First-principles data

HSE06 gives Mg4SnBiN (Cmcm) a calculated Eg^SOC of 0.00 eV. r2SCAN gives Sc4RhPt3 (P4/mmm) a calculated Eg^SOC of 0.00 eV. r2SCAN gives YRhSn (Pnma) a calculated Eg^SOC of 0.00 eV. HSE06 gives BaSrMgSn (F-43m) a calculated Eg^SOC of 0.00 eV. r2SCAN gives TaNb6Pd (I4/mmm) a calculated Eg^SOC of 0.00 eV. r2SCANh predicts that Li3Ag2Al5S10 (I-4) has a calculated Eg^SOC of 4.01 eV, a mass density of 2.82 g/cm3 and an E_hull (compound itself excluded from the hull) of 1 meV per atom. r2SCAN gives CaPt2GaGe (P4/nmm) a calculated Eg^SOC of 0.00 eV.